Calculated properties

With r2SCAN, we obtain for Ba₂SrRuO₆ (space group #87) (remark: not the ground state) a volume of the unit cell (Z = 2) of 310.3 Å³.
With r²SCAN+rVV10, we obtain for Ba₃Fe₂O₅(OH)₄ (space group #1) a conventional cell volume (Z = 1) of 196.6 Å³.
With r2SCAN, we obtain for CuGaAl₂O₅ (space group #12) a volume of the conventional unit cell (Z = 4) of 361.8 Å³.
Calculations on ZrPtGe (space group #186) with PBEsol yield a unit cell volume of 104.8 Å³ and a number of atoms in the cell of 6.